Computed values

Task: estimate the DFT (r2SCAN) result for the 119Sn Mössbauer resonance in PdInSn2 [P21/m].
Answer: Sn Mössbauer shift δ (w.r.t. CaSnO3 or SnO2) 2.46 mm/s, Sn quadrupole splitting 0.54 mm/s, zz component of the Sn electric-field-gradient tensor in its principal axis system -5.71 ×10²¹ V/m² and EFG asymmetry (Sn) 0.96

Q: What does DFT (r2SCAN) give for the 119Sn Mössbauer spectrum of Ag2In2SnS6 [C2/m]?
A: The Sn Mössbauer shift δ (w.r.t. CaSnO3 or SnO2) is 1.22 mm/s, the Sn quadrupole splitting is -0.16 mm/s, the zz component of the Sn electric-field-gradient tensor in its principal axis system is 1.72 ×10²¹ V/m² and the EFG asymmetry (Sn) is 0.83.

Q: What does DFT (r2SCAN) give for the 119Sn Mössbauer spectrum of Ce5AgSn3 [P63/mcm]?
A: The Sn Mössbauer shift δ (w.r.t. CaSnO3 or SnO2) is 1.89 mm/s.

Task: estimate the DFT (r2SCAN) result for the 119Sn Mössbauer spectrum of ZnCrSnSe4 [Imma].
Answer: Sn Mössbauer shift δ (w.r.t. CaSnO3 or SnO2) 2.39 mm/s, Sn quadrupole splitting 0.14 mm/s, zz component of the Sn electric-field-gradient tensor in its principal axis system -1.74 ×10²¹ V/m² and EFG asymmetry (Sn) 0.10

Task: estimate the DFT (r2SCAN) result for the 119Sn Mössbauer spectrum of HfRhIrSn [I-4m2].
Answer: Sn Mössbauer shift δ (w.r.t. CaSnO3 or SnO2) 1.28 mm/s, Sn quadrupole splitting -0.43 mm/s, zz component of the Sn electric-field-gradient tensor in its principal axis system 5.14 ×10²¹ V/m² and EFG asymmetry (Sn) 0.00

Task: estimate the DFT (r2SCAN) result for the 119Sn Mössbauer spectrum of Ba8AlSn2 [C2/m].
Answer: Sn Mössbauer shift δ (w.r.t. CaSnO3 or SnO2) 1.94 mm/s

Q: What does DFT (r2SCAN) give for the 119Sn Mössbauer spectrum of Ni12Al3Sn [P4/mmm]?
A: The Sn Mössbauer shift δ (w.r.t. CaSnO3 or SnO2) is 1.43 mm/s, the Sn quadrupole splitting is -0.22 mm/s, the zz component of the Sn electric-field-gradient tensor in its principal axis system is 2.64 ×10²¹ V/m² and the EFG asymmetry (Sn) is 0.00.

Q: What does r2SCAN+rVV10 give for the 119Sn Mössbauer spectrum of Pb5SnS6 [C2/m]?
A: The Sn Mössbauer shift δ (w.r.t. CaSnO3 or SnO2) is 3.89 mm/s, the Sn quadrupole splitting is -0.03 mm/s, the zz component of the Sn electric-field-gradient tensor in its principal axis system is 0.34 ×10²¹ V/m² and the EFG asymmetry (Sn) is 0.01.